DFT results

Formula, Space group, Functional, Result
WRuB, Pnma, r2SCAN meta-GGA, colour CIELAB (L*) 79; colour CIELAB (a*) 3; colour CIELAB (b*) -1; colour CIELAB (C*) 3
SrPt3In3, P63/m, r2SCAN meta-GGA, colour CIELAB (L*) 80; colour CIELAB (a*) 2; colour CIELAB (b*) 6; colour CIELAB (C*) 7
Cu2AgZn6, C2/m, r2SCAN meta-GGA, colour CIELAB (L*) 85; colour CIELAB (a*) 0.00; colour CIELAB (b*) -1; colour CIELAB (C*) 1
Hf2CoCuSn2, P3m1, r2SCAN meta-GGA, colour CIELAB (L*) 75; colour CIELAB (a*) -1; colour CIELAB (b*) -1; colour CIELAB (C*) 1
Ta2NbW5, I4/mmm, r2SCAN meta-GGA, colour CIELAB (L*) 77; colour CIELAB (a*) 4; colour CIELAB (b*) 1; colour CIELAB (C*) 4
Ba3Ag4Al4, I-43m, r2SCAN meta-GGA, colour CIELAB (L*) 78; colour CIELAB (a*) -2; colour CIELAB (b*) 4; colour CIELAB (C*) 4
Y3ZnAl3Si2, P-62m, r2SCAN meta-GGA, colour CIELAB (L*) 80; colour CIELAB (a*) 0.00; colour CIELAB (b*) -1; colour CIELAB (C*) 1
Hg2SeS, P3m1, r2SCAN+rVV10, colour CIELAB (L*) 59; colour CIELAB (a*) 1; colour CIELAB (b*) -2; colour CIELAB (C*) 2
SrAu6Sn2, P4/mmm, r2SCAN meta-GGA, colour CIELAB (L*) 84; colour CIELAB (a*) -5; colour CIELAB (b*) -1; colour CIELAB (C*) 5
La8PtZn2, C2/m, r2SCAN meta-GGA, colour CIELAB (L*) 86; colour CIELAB (a*) -1; colour CIELAB (b*) 2; colour CIELAB (C*) 2
Co2ZnAl3, P4/mmm, r2SCAN meta-GGA, colour CIELAB (L*) 79; colour CIELAB (a*) -1; colour CIELAB (b*) 4; colour CIELAB (C*) 4
Ba2Ag4Sn3Sb, P-4m2, r2SCAN meta-GGA, colour CIELAB (L*) 69; colour CIELAB (a*) 11; colour CIELAB (b*) -7; colour CIELAB (C*) 13
Pa4OsRh3, Pmm2, r2SCAN meta-GGA, colour CIELAB (L*) 78; colour CIELAB (a*) 0.00; colour CIELAB (b*) 1; colour CIELAB (C*) 1
Nb2VC2, C2/m, r2SCAN meta-GGA, colour CIELAB (L*) 76; colour CIELAB (a*) 2; colour CIELAB (b*) 1; colour CIELAB (C*) 2
Pt4SnSb3, Pmm2, r2SCAN meta-GGA, colour CIELAB (L*) 85; colour CIELAB (b*) 6; colour CIELAB (C*) 6
Y2Pt2Cu, Immm, r2SCAN meta-GGA, colour CIELAB (L*) 74; colour CIELAB (a*) 6; colour CIELAB (b*) 1; colour CIELAB (C*) 6
K2N3, Fdd2, r2SCAN+rVV10, colour CIELAB (L*) 59; colour CIELAB (a*) -3; colour CIELAB (b*) 23; colour CIELAB (C*) 23
CoPd2, Immm, r2SCAN meta-GGA, colour CIELAB (L*) 86; colour CIELAB (a*) -1; colour CIELAB (b*) 3; colour CIELAB (C*) 3
TaNb3Zn8, P3m1, r2SCAN meta-GGA, colour CIELAB (L*) 78; colour CIELAB (a*) 1; colour CIELAB (b*) 5; colour CIELAB (C*) 5
Ba2AgAs3, Fmmm, r2SCAN+rVV10, colour CIELAB (L*) 71; colour CIELAB (a*) -3; colour CIELAB (b*) 3; colour CIELAB (C*) 4
Pd2Bi3, R-3c, r2SCAN+rVV10, colour CIELAB (L*) 87; colour CIELAB (a*) 0.00; colour CIELAB (b*) 6; colour CIELAB (C*) 6
MgNi4Sb, F-43m, r2SCAN meta-GGA, colour CIELAB (L*) 82; colour CIELAB (a*) -1; colour CIELAB (b*) 8; colour CIELAB (C*) 8
LaAg2Sn2, P21/m, r2SCAN meta-GGA, colour CIELAB (L*) 78; colour CIELAB (a*) 0.00; colour CIELAB (b*) 1; colour CIELAB (C*) 1
Mg3Ag4Ga4, C2/m, r2SCAN meta-GGA, colour CIELAB (L*) 88; colour CIELAB (a*) 0.00; colour CIELAB (b*) 0.00; colour CIELAB (C*) 1
Ti4In3, P6/mmm, r2SCAN meta-GGA, colour CIELAB (L*) 78; colour CIELAB (a*) -4; colour CIELAB (b*) 8; colour CIELAB (C*) 9
TaRu2Zn, Fm-3m, r2SCAN meta-GGA, colour CIELAB (L*) 77; colour CIELAB (a*) -1; colour CIELAB (b*) 3; colour CIELAB (C*) 3
MgPt3, Cmmm, r2SCAN meta-GGA, colour CIELAB (L*) 84; colour CIELAB (a*) 0.00; colour CIELAB (b*) 5; colour CIELAB (C*) 5
YGa2Al, Cmcm, r2SCAN meta-GGA, colour CIELAB (L*) 82; colour CIELAB (a*) 1; colour CIELAB (b*) 0.00; colour CIELAB (C*) 1
Pd2AuZn4, I4/mmm, r2SCAN meta-GGA, colour CIELAB (L*) 89; colour CIELAB (a*) -2; colour CIELAB (b*) 18; colour CIELAB (C*) 18
HfZr9Zn2, P4/mmm, r2SCAN meta-GGA, colour CIELAB (L*) 81; colour CIELAB (a*) 0.00; colour CIELAB (b*) 3; colour CIELAB (C*) 3
ScRhSn4, I4/mcm, r2SCAN meta-GGA, colour CIELAB (L*) 79; colour CIELAB (a*) 0.00; colour CIELAB (b*) 4; colour CIELAB (C*) 4
V2NiGe, P4/mmm, r2SCAN meta-GGA, colour CIELAB (L*) 78; colour CIELAB (a*) 3; colour CIELAB (b*) 3; colour CIELAB (C*) 4